Simulation summary

Within r²SCAN+rVV10, CsTe₂Se (space group P1̄, No. 2) is found to have a convex hull distance ΔE_hull of 83 meV/atom, a cohesive energy Ec of 2.69 eV per atom, a mass density of 4.81 g/cm^3 and an E_form (SOC) of -0.569 eV per atom. Within r²SCAN+rVV10, germanium monoselenide (space group I4/m, No. 87) is found to have a convex hull distance ΔE_hull of 120 meV/atom, a cohesive energy Ec of 3.50 eV per atom and a mass density of 4.96 g/cm^3. In experiments on GeSe (Pnma), the cohesive energy is 642 kJ/mol (heats of formation) and the density is 5.6 g/cm³. LaY(PO4)2 (space group P-3m1) was studied in r2SCAN, where its convex hull distance ΔE_hull equals 111 meV/atom, its cohesive energy Ec equals 6.32 eV per atom and its mass density equals 4.03 g/cm^3. Within r2SCAN, chalcopyrite copper aluminium diselenide (space group I4̄2d, No. 122) is found to have a convex hull distance ΔE_hull of 0.0 meV/atom, a cohesive energy Ec of 3.89 eV per atom and a mass density of 4.77 g/cm^3. Experimentally, it has a density of 4.7 g/cm³ (chalcopyrite). Within r²SCAN+rVV10, AlTe (space group C2/m) is found to have a convex hull distance ΔE_hull of 3 meV/atom, a cohesive energy Ec of 3.56 eV per atom, a mass density of 4.08 g/cm^3 and an E_form (SOC) of -0.430 eV per atom. Y₂LaNa₃Se₆ (space group C2/m, No. 12) was studied in r²SCAN+rVV10, where its convex hull distance ΔE_hull equals 6 meV/atom, its cohesive energy Ec equals 4.71 eV per atom and its mass density equals 4.55 g/cm^3. PuAcLi₂Se₄ (space group P2/m, No. 10) was studied in r²SCAN+rVV10, where its convex hull distance ΔE_hull equals 61 meV/atom, its cohesive energy Ec equals 4.52 eV per atom, its mass density equals 6.44 g/cm^3 and its E_form (SOC) equals -1.809 eV per atom. C5H5CuN3O5 (space group Pnma) was studied in r²SCAN+rVV10, where its convex hull distance ΔE_hull equals 424 meV/atom, its cohesive energy Ec equals 4.68 eV per atom and its mass density equals 2.22 g/cm^3.